NbO4Sc in Pnc2, at 300 K
functional: DFT-r2SCAN
κ_lat: 7.6 W/mK
isotopically pure lattice thermal conductivity: 7.6 W/mK
lattice thermal conductivity at a grain size of 100 nm: 5.3 W/mK
lattice thermal diffusivity: 2.9 mm²/s
isochoric heat capacity Cv: 2.66 MJ/(m³ K)
anharmonic phonon linewidth as a percentage of phonon frequency (weighted by heat capacity): 1.8

Mg3WN4 in Pmn21, at 300 K
functional: DFT-r2SCAN
a-axis phonon thermal conductivity κph: 39 W/mK
lattice contribution to the b-axis thermal conductivity: 32 W/mK
lattice thermal conductivity κl in the c direction: 42 W/mK

FeAsO4 in P-1, at 600 K
functional: r2SCAN+U
a-axis phonon thermal conductivity κph: 3.5 W/mK
lattice contribution to the b-axis thermal conductivity: 3.6 W/mK
lattice thermal conductivity κl in the c direction: 5.4 W/mK

F6MgPd in P-31c, at 600 K
functional: DFT-r2SCAN
κ_lat: 3.7 W/mK
isotopically pure lattice thermal conductivity: 3.8 W/mK
lattice thermal conductivity at a grain size of 100 nm: 3.2 W/mK
lattice thermal diffusivity: 1.1 mm²/s
isochoric heat capacity Cv: 3.31 MJ/(m³ K)
anharmonic phonon linewidth as a percentage of phonon frequency (weighted by heat capacity): 4.1

AsBiSr2Zn in P21/m, at 300 K
functional: r2SCAN+rVV10
κ_lat: 1.4 W/mK
isotopically pure lattice thermal conductivity: 1.4 W/mK
lattice thermal conductivity at a grain size of 100 nm: 1.0 W/mK
lattice thermal diffusivity: 1.1 mm²/s
isochoric heat capacity Cv: 1.28 MJ/(m³ K)
anharmonic phonon linewidth as a percentage of phonon frequency (weighted by heat capacity): 2.0

HfNBr in Pmmn, at 300 K
functional: r2SCAN+rVV10
a-axis phonon thermal conductivity κph: 16 W/mK
lattice contribution to the b-axis thermal conductivity: 12 W/mK
lattice thermal conductivity κl in the c direction: 0.87 W/mK

Cr3Cu2S8Sn in R-3m, at 600 K
functional: DFT-r2SCAN
remark: metallic, and in good metals electrons carry most of the heat; the lattice part leaves out scattering by electrons, so may be too high
a-axis phonon thermal conductivity κph: 5.7 W/mK
lattice contribution to the b-axis thermal conductivity: 5.7 W/mK
lattice thermal conductivity κl in the c direction: 5.8 W/mK

ordered Bi2Te1.5Se1.5 in Cm, at 300 K
functional: r2SCAN+rVV10
κ_lat: 1.6 W/mK
isotopically pure lattice thermal conductivity: 1.6 W/mK
lattice thermal conductivity at a grain size of 100 nm: 1.0 W/mK
lattice thermal diffusivity: 1.2 mm²/s
isochoric heat capacity Cv: 1.27 MJ/(m³ K)
anharmonic phonon linewidth as a percentage of phonon frequency (weighted by heat capacity): 3.6

Ni2O7V2 in P21/c, at 600 K
functional: r2SCAN+U
a-axis phonon thermal conductivity κph: 3.8 W/mK
lattice contribution to the b-axis thermal conductivity: 4.4 W/mK
lattice thermal conductivity κl in the c direction: 4.2 W/mK

ilmenite MgO3Sn, at 600 K
functional: DFT-r2SCAN
κ_lat: 6.2 W/mK
isotopically pure lattice thermal conductivity: 6.3 W/mK
lattice thermal conductivity at a grain size of 100 nm: 4.2 W/mK
lattice thermal diffusivity: 1.8 mm²/s
isochoric heat capacity Cv: 3.39 MJ/(m³ K)
anharmonic phonon linewidth as a percentage of phonon frequency (weighted by heat capacity): 2.9

KO8P2Sb in R-3, at 300 K
functional: DFT-r2SCAN
κ_lat: 2.1 W/mK
isotopically pure lattice thermal conductivity: 2.1 W/mK
lattice thermal conductivity at a grain size of 100 nm: 1.7 W/mK
lattice thermal diffusivity: 1.1 mm²/s
isochoric heat capacity Cv: 1.97 MJ/(m³ K)
anharmonic phonon linewidth as a percentage of phonon frequency (weighted by heat capacity): 4.1

BiCa2Na3O6 in Fddd, at 300 K
functional: DFT-r2SCAN
a-axis phonon thermal conductivity κph: 4.0 W/mK
lattice contribution to the b-axis thermal conductivity: 3.9 W/mK
lattice thermal conductivity κl in the c direction: 3.7 W/mK

F12ORb2Zr3 in R-3m, at 600 K
functional: DFT-r2SCAN
κ_lat: 0.94 W/mK
isotopically pure lattice thermal conductivity: 0.94 W/mK
lattice thermal conductivity at a grain size of 100 nm: 0.92 W/mK
lattice thermal diffusivity: 0.34 mm²/s
isochoric heat capacity Cv: 2.76 MJ/(m³ K)
anharmonic phonon linewidth as a percentage of phonon frequency (weighted by heat capacity): 7.4

Br2Ca3Cu2O4 in I4/mmm, at 300 K
functional: r2SCAN+rVV10
a-axis phonon thermal conductivity κph: 5.6 W/mK
lattice contribution to the b-axis thermal conductivity: 5.6 W/mK
lattice thermal conductivity κl in the c direction: 0.92 W/mK

β-CdP2, at 600 K
functional: DFT-r2SCAN
κ_lat: 3.8 W/mK
isotopically pure lattice thermal conductivity: 3.9 W/mK
lattice thermal conductivity at a grain size of 100 nm: 1.7 W/mK
lattice thermal diffusivity: 2.2 mm²/s
isochoric heat capacity Cv: 1.71 MJ/(m³ K)
anharmonic phonon linewidth as a percentage of phonon frequency (weighted by heat capacity): 2.7

BiInNi2O6 in R3, at 600 K
functional: r2SCAN+U
a-axis phonon thermal conductivity κph: 5.2 W/mK
lattice contribution to the b-axis thermal conductivity: 5.2 W/mK
lattice thermal conductivity κl in the c direction: 5.3 W/mK

TlFeSe2 in C2/m, at 300 K
functional: r2SCAN+rVV10
κ_lat: 0.67 W/mK
isotopically pure lattice thermal conductivity: 0.68 W/mK
lattice thermal conductivity at a grain size of 100 nm: 0.62 W/mK
lattice thermal diffusivity: 0.44 mm²/s
isochoric heat capacity Cv: 1.53 MJ/(m³ K)
anharmonic phonon linewidth as a percentage of phonon frequency (weighted by heat capacity): 7.3

CuIrS4Sn in Imma, at 600 K
functional: DFT-r2SCAN
a-axis phonon thermal conductivity κph: 3.0 W/mK
lattice contribution to the b-axis thermal conductivity: 3.7 W/mK
lattice thermal conductivity κl in the c direction: 3.2 W/mK

Cu2MgMnS4 in I-42m, at 300 K
functional: DFT-r2SCAN
remark: metallic, and in good metals electrons carry most of the heat; the lattice part leaves out scattering by electrons, so may be too high
a-axis phonon thermal conductivity κph: 8.9 W/mK
lattice contribution to the b-axis thermal conductivity: 8.9 W/mK
lattice thermal conductivity κl in the c direction: 7.6 W/mK

CuP3Sr2Zn2 in P63/mmc, at 300 K
functional: DFT-r2SCAN
κ_lat: 5.9 W/mK
isotopically pure lattice thermal conductivity: 6.0 W/mK
lattice thermal conductivity at a grain size of 100 nm: 3.9 W/mK
lattice thermal diffusivity: 3.1 mm²/s
isochoric heat capacity Cv: 1.88 MJ/(m³ K)
anharmonic phonon linewidth as a percentage of phonon frequency (weighted by heat capacity): 2.0

double perovskite La2MgO6Sn, at 600 K
functional: DFT-r2SCAN
κ_lat: 2.5 W/mK
isotopically pure lattice thermal conductivity: 2.5 W/mK
lattice thermal conductivity at a grain size of 100 nm: 2.0 W/mK
lattice thermal diffusivity: 0.84 mm²/s
isochoric heat capacity Cv: 3.00 MJ/(m³ K)
anharmonic phonon linewidth as a percentage of phonon frequency (weighted by heat capacity): 5.6

ZnGa2O4 in Imma, at 600 K
functional: DFT-r2SCAN
κ_lat: 8.8 W/mK
isotopically pure lattice thermal conductivity: 8.9 W/mK
lattice thermal conductivity at a grain size of 100 nm: 5.3 W/mK
lattice thermal diffusivity: 2.4 mm²/s
isochoric heat capacity Cv: 3.75 MJ/(m³ K)
anharmonic phonon linewidth as a percentage of phonon frequency (weighted by heat capacity): 3.9

ScSe2 in C2/m, at 300 K
functional: DFT-r2SCAN
κ_lat: 5.8 W/mK
isotopically pure lattice thermal conductivity: 5.9 W/mK
lattice thermal conductivity at a grain size of 100 nm: 3.9 W/mK
lattice thermal diffusivity: 3.6 mm²/s
isochoric heat capacity Cv: 1.60 MJ/(m³ K)
anharmonic phonon linewidth as a percentage of phonon frequency (weighted by heat capacity): 1.5

AsCuS2 in Pnma, at 300 K
functional: r2SCAN+rVV10
κ_lat: 2.9 W/mK
isotopically pure lattice thermal conductivity: 2.9 W/mK
lattice thermal conductivity at a grain size of 100 nm: 2.0 W/mK
lattice thermal diffusivity: 1.5 mm²/s
isochoric heat capacity Cv: 2.01 MJ/(m³ K)
anharmonic phonon linewidth as a percentage of phonon frequency (weighted by heat capacity): 4.2